{"compound": "PtTi", "space_group": "P4/mmm", "method": "HSE06", "remark": "doubtful: it includes the strain energy of another functional's geometry", "energy relative to the P213 phase [meV/atom]": -91.56}